{"compound": "tetragonal Ir3MnSc2Si4", "space_group": "P-4m2", "method": "r2SCAN meta-GGA", "resistivity × MFP, worst axis [×10⁻¹⁶ Ω m²]": 40.5}
{"compound": "tetragonal Ga2RhNiLa", "space_group": "P4/nmm", "method": "r2SCAN meta-GGA", "single-crystal elastic constant C11 [GPa]": 177, "single-crystal elastic constant C12 [GPa]": 79.0, "single-crystal elastic constant C13 [GPa]": 90.8, "single-crystal elastic constant C33 [GPa]": 163, "single-crystal elastic constant C44 [GPa]": 40.4, "single-crystal elastic constant C66 [GPa]": 36.2}
{"compound": "orthorhombic V3SrO7", "space_group": "Pmmn", "method": "r²SCAN+U", "slope of E_g versus pressure [meV/GPa]": -43.6, "theoretical V(dE_g/dV) [eV]": 1.51, "theoretical dE_g^dir/d ln V [eV]": 1.29, "logarithmic volume derivative of the magnetic moment": 0.11, "bulk modulus (K) [GPa]": 34.7}
{"compound": "hexagonal ordered W0.5Mo0.5Rh3", "space_group": "P-6m2", "method": "r2SCAN meta-GGA", "modulus of rigidity (G) [GPa]": 146, "elastic modulus (E) [GPa]": 377, "lateral contraction ratio ν": 0.29, "volumetric mass density [g cm⁻³]": 13.3, "bulk modulus (K) [GPa]": 304, "Ranganathan–Ostoja-Starzewski anisotropy index": 0.07}